1. Y12Co6Pd (space group Im-3): r2SCAN+SOC orbital moment μ_L of Y for spins parallel to the a axis -0.004 Bohr magnetons, orbital moment μ_L of Co for spins parallel to the a axis 0.038 Bohr magnetons, orbital moment μ_L of Pd for spins parallel to the a axis -0.005 Bohr magnetons
2. CsPt2Se3 (space group R-3m), T = 600 K: r2SCAN+rVV10 median speed of heat-carrying phonons along the lowest-κ direction 0.93 km s⁻¹, median lifetime of heat-carrying phonons along the direction of lowest thermal conductivity 20 ps
3. fluorite-type AuGa2(111) surface, d_slab = 10.5 Å: r2SCAN+rVV10 vacuum work function 4.44 eV
4. α-PbO2-type germanium oxide, point defect Ge_i, in the growth limit that most favours this defect: r2SCAN with HSE06 band edges (remark: further charges may be stable) defect formation energy at the valence band maximum (q = +4) -5.89 eV
5. Cs3Pr2PmS6 (space group C2/m): r2SCAN+rVV10 electron effective mass m_n* (density of states) 1.2 m_e, N_c at room temperature 3.4e+19 cm⁻³, CB1–CB2 separation 0.48 eV, m_h* 1.1 m_e, m_dh* 2.0 m_e, effective DOS N_v (T = 300 K) 7.1e+19 cm⁻³
6. CoBr3 (space group C2/m), on the lattice of IrBr3: rVV10 lowest q = 0 optical phonon frequency ν_opt (minus sign if imaginary) 69.00 cm^-1
7. wurtzite aluminium nitride, interstitial Hf (Hf_i) diffusion, +2 charge state: CCSD(T) embedded in RPA+ (remark: this method missed its lab check) migration energy barrier E_m within the (0 0 1) plane 2.31 eV
8. Nb3Cl8 (triniobium octachloride) (space group P-3m1): r2SCAN+rVV10 and HSE06 max. polar LO freq. 401 cm^-1